Simulation summary

Crystal	Symmetry	Method	Remark	E_form [eV per atom]
Ti2W2CoAl7	#44	MS0	doubtful: it includes the strain energy of another functional's geometry	-0.19